Computed values

formula & symmetry & method & remark & result \\
\hline
LaCeCu2Sn2 & P-6m2 & PBEsol & another spin order may be lower & magnetic moment per formula unit 0.65 μB \\
bronze-phase titanium dioxide & - & vdW-DF3-opt2 & - & magnetic moment 0.00 μB/formula unit \\
Mn3Ga & Pm-3m, #221 & PBE & other calculations of this phase find no net moment & magnetic moment per formula unit 4.43 μB \\
Pd2B & I41/amd & PBEsol & - & magnetic moment 0.00 μB/formula unit \\
Au2In2Mo9Se11 & C2/c, #15 & HSE06 & - & total spin moment 0.00 μB per formula unit \\
La4AgNiO8 & Cmmm, #65 & r2SCAN & another spin order may be lower & total magnetic moment 0.99 μB per formula unit \\
FeRh5Zn4 & P4/mmm, #123 & r2SCAN & - & net magnetic moment per formula unit 4.71 μB \\
MgHfF6 & P4_2/m, #84 & r2SCAN & - & magnetic moment 0.00 μB/formula unit \\
LaIr2Si2 & P4/nmm & r2SCAN & - & total magnetic moment 0.00 μB/formula unit \\
NaPt3O4 & Pm-3n, #223 & r2SCAN & - & net moment per formula unit 0.00 μB \\
AgAlS2 & P3m1 & PBE & - & magnetic moment 0.00 μB per formula unit \\
manganese bismuth telluride & R-3m, #166 & SCAN & in its own antiferromagnetic order & magnetic moment 0.00 μB per formula unit \\
LiVTc2O6 & Pnnm, #58 & r2SCAN+U & - & net moment 0.00 μB per formula unit \\
Sr2ScRuO6 & P-1, #2 & r2SCAN & - & net magnetic moment per formula unit 0.00 μB \\
HfTi2VO8 & Imm2 & r2SCAN+rVV10 & another spin order may be lower & total spin moment 1.00 μB per formula unit \\
HgInNiO4 & Imma, #74 & PBE+U & another spin order may be lower & net moment 1.00 μB/formula unit \\